Computed values

Q: What does r²SCAN give for InNbTeO5(TeO3) (space group No. 29)?
A: The bulk modulus −V(∂P/∂V) is 75.0 GPa.

Task: estimate the r²SCAN result for TbCuW2O8 (space group No. 2).
Answer: bulk modulus −V(∂P/∂V) 120 GPa